Computed values

Within HSE06 hybrid DFT, NaO4 [C2/m] is found to have a total magnetic moment per formula unit of 0.00 μB. Within r2SCAN meta-GGA, auricupride (AuCu3) is found to have a magnetic moment of 0.00 μB/formula unit.